[PET-MAD-S 1.6 (machine-learned potential)] Ir4YCa in No. 216 (remark: without LO-TO splitting): highest Γ-point phonon frequency = 226 1/cm
[r²SCAN+rVV10] ArSe2 in No. 4: computed smallest direct gap = 1.18 eV
[HSE06] GaLuAg2Se4 in No. 82: minimum optical phonon frequency ω_min at the Γ point (imaginary modes negative) = 27.94 1/cm
[r²SCAN+SOC] MnMoV4 in No. 123: anisotropy constant K = -0.15 MJ/m³
[r²SCAN] NiCo5B2 in No. 5: mass per unit volume = 8.471 g/cm³, mean nearest-neighbor separation = 2.091 Å, lattice parameter along the a axis = 9.326 Å, cell parameter along the b axis = 8.401 Å, c lattice constant = 4.198 Å, conventional unit-cell parameter β = 116.6 °
[r²SCAN+SOC] Ba2Si in Pnma, electrons (remark: The undoped crystal's own electrons and holes change the coefficient by 10 μV/K or more up to 10¹⁸ per cm³ at 300 K, up to 10¹⁹ at 600 K and up to 10²⁰ at 900 K, and the second set's often at heavier doping and lower temperature too. Those values hang on the gap, and on giving electrons and holes the same relaxation time. r2SCAN usually makes a gap too narrow. HSE06 gives these bands a gap of 0.32 eV): thermopower at room temperature for a doping level of 1e+18 cm⁻³ = -268 uV/K, thermopower at room temperature for a doping level of 1e+19 cm⁻³ = -164 uV/K, thermopower at room temperature for a doping level of 1e+20 cm⁻³ = -58 uV/K
[r²SCAN+rVV10] Ba2ZnAsP in Pmmn: average QTAIM atomic volume of Ba = 28.2 Å³, average QTAIM atomic volume of Zn = 17.6 Å³, average QTAIM atomic volume of As = 39.0 Å³, average QTAIM atomic volume of P = 34.5 Å³
[r²SCAN+rVV10] BiSe2 in No. 12: vibrational Helmholtz energy A_vib at 50 K = 19 meV atom⁻¹, vibrational Helmholtz energy A_vib at 100 K = 12 meV atom⁻¹, vibrational Helmholtz energy A_vib at 200 K = -18 meV atom⁻¹, vibrational Helmholtz energy A_vib at 298 K = -59 meV atom⁻¹, vibrational Helmholtz energy A_vib at 600 K = -229 meV atom⁻¹, vibrational Helmholtz energy A_vib at 1000 K = -514 meV atom⁻¹
[r²SCAN+rVV10] MgZn3S4 in I-42m: cell volume per atom = 20.1 Å3/atom
[r²SCAN+rVV10] trigonal TiTe2(0001) on a monoclinic As2Te3(001) substrate (remark: this method failed a lab check: work of separation): ideal work of separation = 0.27 J m-2
[r²SCAN] HfPdAuGa in F-43m: lightness (L*) = 79, color coordinate a* = 1, CIE b* = 19, chroma C* = 19
[PET-OMAD-S (machine-learned potential)] Ga2ZnV in No. 119: E_f = -0.16 eV per atom
[rVV10] ordered InSBr0.5I0.5 in No. 25: minimum optical phonon frequency ω_min at the Γ point (imaginary modes negative) = 44.68 1/cm
[r²SCAN] ordered SrAu2Sn1.5Ge0.5 in No. 115: imaginary dielectric function ε2 (interband only) at 0.5 eV = 80, imaginary dielectric function ε2 (interband only) at 0.75 eV = 46, imaginary dielectric function ε2 (interband only) at 1 eV = 28, imaginary dielectric function ε2 (interband only) at 1.25 eV = 22, imaginary dielectric function ε2 (interband only) at 1.5 eV = 17, imaginary dielectric function ε2 (interband only) at 2 eV = 14
[r²SCAN] Al2Au3Cu3 in No. 47 (remark: metallic, and in good metals electrons carry most of the heat): bulk/shear modulus ratio = 4.87, speed of sound (longitudinal) = 4.02 km s⁻¹, transverse acoustic velocity = 1.61 km s⁻¹, vm = 1.83 km s⁻¹, Debye temperature (ΘD) = 223 K, minimal lattice thermal conductivity (k_min) = 0.68 W m⁻¹ K⁻¹
[r²SCAN] DyCo2Si2 in I4/mmm (remark: metallic, and in good metals electrons carry most of the heat): bulk/shear modulus ratio = 1.46, speed of sound (longitudinal) = 6.27 km s⁻¹, transverse acoustic velocity = 3.75 km s⁻¹, vm = 4.15 km s⁻¹, Debye temperature (ΘD) = 509 K, minimal lattice thermal conductivity (k_min) = 1.3 W m⁻¹ K⁻¹